Simulation summary

r2SCAN run on tetragonal Sn2PdRhSr (space group P4/nmm, No. 129) finished: cell volume (10 atoms) = 227.9 Å³